First-principles data

compound, space group, method, Ru–F nearest-neighbor distance [Å], K–F nearest-neighbor distance [Å], Cs–F nearest-neighbor distance [Å]
Cs2KRuF6, Fm-3m, DFT-r2SCAN, 2.01, 2.54, 3.23